{"formula": "Au2Pd3Ca", "sg": "P6/mmm, No. 191", "xc": "DFT-r2SCAN", "states at the Fermi level per eV per atom of its element (Ca 3d)": 0.099, "states at the Fermi level per eV per atom of its element (Pd 4d)": 0.56, "states at the Fermi level per eV per atom of its element (Au 5d)": 0.12}
{"formula": "V2Rh3Ir3", "sg": "Pmmm", "xc": "DFT-r2SCAN", "calculated band gap [eV]": 0.00}
{"formula": "La4As3S", "sg": "Cmmm", "xc": "r2SCAN+rVV10", "elastic constant (C44) [GPa]": 31.7, "elastic constant (C55) [GPa]": 75.7, "elastic constant (C66) [GPa]": 31.3}
{"formula": "Zn2SiO4", "sg": "I-42d", "case": "As substituting for Zn, 1 in 8", "xc": "DFT-r2SCAN", "remark": "doubtful: the cell isn't fully relaxed", "substitution energy [eV]": 4.38}
{"formula": "Y2LaS3", "sg": "P-3m1, No. 164", "xc": "DFT-r2SCAN", "mean Bader charge (La) [e]": 1.44, "mean Bader charge (Y) [e]": 1.78, "mean Bader charge (S) [e]": -1.66}
{"formula": "Fe2BaC2", "sg": "I4/mmm, No. 139", "case": "+3% equibiaxial strain in (001)", "xc": "DFT-PBEsol", "lowest optical phonon at the zone centre (negative if imaginary) [cm⁻¹]": 86.82}
{"formula": "ZrHf2Se6", "sg": "C2/m, No. 12", "case": "isolated sheet, 2 monolayers", "xc": "HSE06@PBE", "calculated band gap [eV]": 1.31}
{"formula": "MgSrBaP2", "sg": "Cmc21, No. 36", "xc": "r2SCAN+rVV10", "energy above hull [meV/atom]": 0.0, "cohesive energy [eV/atom]": 3.86, "density [g/cm³]": 3.66}
{"formula": "Ga3PdSr", "sg": "Cmcm, No. 63", "xc": "Meep, on r2SCAN", "wire-grid extinction ratio at 193 nm [dB]": 12.1, "wire-grid transmittance at 193 nm [%]": 25}
{"formula": "Ti3GaN", "sg": "Cmcm", "xc": "DFT-r2SCAN", "formation energy [eV per atom]": -1.18}
{"formula": "ScAu3", "sg": "Pmmn", "xc": "DFT-r2SCAN", "electron phonon coupling lambda": 0.29, "three lowest branches share of lambda [%]": 24, "superconducting temperature [K]": 0.00, "superconducting temperature anisotropic [K]": 0.00, "Sommerfeld coefficient with phonon enhancement [mJ/(K² mol of formula units)]": 4.5, "states of both spins at Fermi level [per eV per atom]": 0.37}
{"formula": "AgNiSc2", "sg": "P4/mmm, No. 123", "xc": "DFT-r2SCAN", "colour CIELAB (L*)": 69, "colour CIELAB (a*)": -4, "colour CIELAB (b*)": 2, "colour CIELAB (C*)": 4}